[PET-MAD, by classical dynamics] TaNaO3 (R3m, no. 160), element: Na, temperature: 1200, vacancies: 2 (remark: an upper limit): base-10 logarithm of the sodium tracer diffusivity D* (or its upper bound) at 1200 K and 2% vacancies on the Na sublattice, by MD using a universal MLIP = -7.72 cm²/s, log σ_ion (or upper bound) for Na from uMLIP MD at T = 1200 K and 2% Na-site vacancy concentration = -3.33 S/cm